Crystal & Space group & Method & Result \\
\hline
orthorhombic La$_{2}$Mg$_{4}$NiCu & Amm2 & DFT (r2SCAN) & C44 25.6 GPa; C55 32.0 GPa; C66 48.8 GPa \\
tetragonal Ti$_{2}$VAlC & P4/mmm & DFT (r2SCAN) & C11 356 GPa; C12 67.0 GPa; C13 84.3 GPa; C33 306 GPa; C44 101 GPa; C66 86.4 GPa \\
monoclinic SrTaO$_{2}$N (strontium tantalum oxynitride) & Cc & DFT (r2SCAN) & C11 331 GPa; C12 91.1 GPa; C13 89.8 GPa; C22 317 GPa; C23 71.9 GPa; C33 275 GPa \\
tetragonal LaIrPO & P4/nmm & DFT (r2SCAN) & C11 255 GPa; C12 105 GPa; C13 74.2 GPa; C33 148 GPa; C44 47.6 GPa; C66 108 GPa \\
monoclinic KAu(NO$_{3}$)$_{4}$ & P2$_{1}$/c & DFT (r2SCAN) & C11 20.5 GPa; C12 11.7 GPa; C13 6.0 GPa; C22 17.0 GPa; C23 7.5 GPa; C33 16.0 GPa \\
triclinic C$_{12}$H$_{10}$F$_{3}$N$_{3}$O & P$\bar{1}$ & r²SCAN+rVV10 & C44 8.1 GPa; C55 3.4 GPa; C66 5.0 GPa; C14 -0.2 GPa; C15 -1.8 GPa; C16 -0.4 GPa \\
orthorhombic CsNaC$_{2}$ & Pbcm & DFT (r2SCAN) & C11 33.0 GPa; C12 23.2 GPa; C13 13.7 GPa; C22 36.3 GPa; C23 11.7 GPa; C33 40.2 GPa \\
La6PtSe5 & C2/m & r²SCAN+rVV10 & C11 115 GPa; C12 42.8 GPa; C13 56.0 GPa; C22 116 GPa; C23 55.4 GPa; C33 103 GPa \\
tetragonal Sc$_{2}$ZrGa$_{9}$ & P4/mmm & DFT (r2SCAN) & C11 152 GPa; C12 58.4 GPa; C13 58.1 GPa; C33 154 GPa; C44 29.1 GPa; C66 28.2 GPa \\
triclinic Ti$_{3}$O$_{5}$ (trititanium pentaoxide) & P1 & r²SCAN+U & C45 2.1 GPa; C46 -3.2 GPa; C56 -1.5 GPa \\
cubic MnCoRuSb & F$\bar{4}$3m & DFT (r2SCAN) & C11 246 GPa; C12 158 GPa; C44 108 GPa \\
monoclinic Zr$_{4}$Ru$_{2}$In$_{5}$ & P2/m & DFT (r2SCAN) & C11 157 GPa; C12 58.7 GPa; C13 70.6 GPa; C22 179 GPa; C23 67.9 GPa; C33 174 GPa \\